Calculated properties

Calculations on the (101) facet of Y-Ni-Al compound YNiAl$_3$ (No. 62) (top layer Al, then Al and Y) with DFT-r2SCAN yield a surface energy per unit area of 1.52 J m-2.